## Rb3LiCu2F9 (space group P-3m1)
r2SCAN shifted to the HSE06 gap results
computed excess of the optical onset over the energy gap: 0.08 eV
E_onset (direct absorption, α = 10/μm): 1.08 eV

## Rb3NbPo2Se2 (space group Fmm2)
r2SCAN shifted to the HSE06 gap with spin–orbit coupling results
computed excess of the optical onset over the energy gap: 0.03 eV
E_onset (direct absorption, α = 10/μm): 2.16 eV
589 nm absorption coefficient due to k-conserving transitions: 9.0 per μm
ideal solar cell efficiency η (thickness L = 0.5 μm, direct absorption): 30.4 %

## RbReCl4 (space group Cmcm)
r2SCAN+rVV10 shifted to the HSE06 gap results
computed excess of the optical onset over the energy gap: 0.03 eV
E_onset (direct absorption, α = 10/μm): 1.80 eV
589 nm absorption coefficient due to k-conserving transitions: 0.34 per μm
ideal solar cell efficiency η (thickness L = 0.5 μm, direct absorption): 20.0 %

## Rb2USe2S2 (space group Immm)
r2SCAN+rVV10 shifted to the HSE06 gap results
computed excess of the optical onset over the energy gap: 0.26 eV
E_onset (direct absorption, α = 10/μm): 1.71 eV
589 nm absorption coefficient due to k-conserving transitions: 38 per μm
ideal solar cell efficiency η (thickness L = 0.5 μm, direct absorption): 26.1 %

## Na3Ni3IO8 (space group R-3m)
r2SCAN+U shifted to the HSE06 gap results
computed excess of the optical onset over the energy gap: 0.91 eV
E_onset (direct absorption, α = 10/μm): 5.19 eV
589 nm absorption coefficient due to k-conserving transitions: 0.00 per μm
ideal solar cell efficiency η (thickness L = 0.5 μm, direct absorption): 3.4 %

## Ce3WN6 (space group Cmc21)
r2SCAN shifted to the HSE06 gap results
computed excess of the optical onset over the energy gap: 0.09 eV
E_onset (direct absorption, α = 10/μm): 2.68 eV
589 nm absorption coefficient due to k-conserving transitions: 0.00 per μm
ideal solar cell efficiency η (thickness L = 0.5 μm, direct absorption): 11.4 %

## OsF6 (space group Pnma)
r2SCAN+rVV10 shifted to the HSE06 gap results
computed excess of the optical onset over the energy gap: 0.00 eV
E_onset (direct absorption, α = 10/μm): 1.68 eV
589 nm absorption coefficient due to k-conserving transitions: 0.33 per μm
ideal solar cell efficiency η (thickness L = 0.5 μm, direct absorption): 17.1 %

## RbSm2CuS4 (space group Cmcm)
r2SCAN shifted to the HSE06 gap results
remark: 4f levels left out
computed excess of the optical onset over the energy gap: 1.27 eV
E_onset (direct absorption, α = 10/μm): 3.52 eV
589 nm absorption coefficient due to k-conserving transitions: 0.69 per μm
ideal solar cell efficiency η (thickness L = 0.5 μm, direct absorption): 11.1 %

## AuS2Br (space group C2221)
r2SCAN+rVV10 shifted to the HSE06 gap results
computed excess of the optical onset over the energy gap: 0.08 eV
E_onset (direct absorption, α = 10/μm): 1.82 eV
589 nm absorption coefficient due to k-conserving transitions: 22 per μm
ideal solar cell efficiency η (thickness L = 0.5 μm, direct absorption): 29.4 %

## NiPaIrO6 (space group P42nm)
r2SCAN+U shifted to the HSE06 gap results
computed excess of the optical onset over the energy gap: 0.01 eV
E_onset (direct absorption, α = 10/μm): 2.11 eV
589 nm absorption coefficient due to k-conserving transitions: 9.9 per μm
ideal solar cell efficiency η (thickness L = 0.5 μm, direct absorption): 27.9 %

## Tc(HF2)F4 (space group P-1)
r2SCAN+rVV10 shifted to the HSE06 gap results
computed excess of the optical onset over the energy gap: 0.06 eV
E_onset (direct absorption, α = 10/μm): 5.41 eV
589 nm absorption coefficient due to k-conserving transitions: 0.00 per μm
ideal solar cell efficiency η (thickness L = 0.5 μm, direct absorption): 7.2 %

## C6H5Br3Se (space group C2/c)
r2SCAN+rVV10 shifted to the HSE06 gap results
computed excess of the optical onset over the energy gap: 0.11 eV
E_onset (direct absorption, α = 10/μm): 2.61 eV
589 nm absorption coefficient due to k-conserving transitions: 0.00 per μm
ideal solar cell efficiency η (thickness L = 0.5 μm, direct absorption): 12.7 %

## Cs3Ba2UTe6 (space group C2/m)
r2SCAN+rVV10 shifted to the HSE06 gap results
computed excess of the optical onset over the energy gap: 0.08 eV
E_onset (direct absorption, α = 10/μm): 1.79 eV
589 nm absorption coefficient due to k-conserving transitions: 8.7 per μm
ideal solar cell efficiency η (thickness L = 0.5 μm, direct absorption): 29.7 %

## La3Mn2Sb3O14 (space group R-3m)
r2SCAN+U shifted to the HSE06 gap results
computed excess of the optical onset over the energy gap: 0.90 eV
E_onset (direct absorption, α = 10/μm): 5.08 eV
589 nm absorption coefficient due to k-conserving transitions: 0.00 per μm
ideal solar cell efficiency η (thickness L = 0.5 μm, direct absorption): 3.4 %

## NbS3 (space group P21/c)
r2SCAN+rVV10 shifted to the HSE06 gap results
computed excess of the optical onset over the energy gap: 0.31 eV
E_onset (direct absorption, α = 10/μm): 2.44 eV
589 nm absorption coefficient due to k-conserving transitions: 2.8 per μm
ideal solar cell efficiency η (thickness L = 0.5 μm, direct absorption): 23.4 %

## SrAu2Br8 (space group I422)
r2SCAN+rVV10 shifted to the HSE06 gap results
computed excess of the optical onset over the energy gap: 0.19 eV
E_onset (direct absorption, α = 10/μm): 2.10 eV
589 nm absorption coefficient due to k-conserving transitions: 10 per μm
ideal solar cell efficiency η (thickness L = 0.5 μm, direct absorption): 24.7 %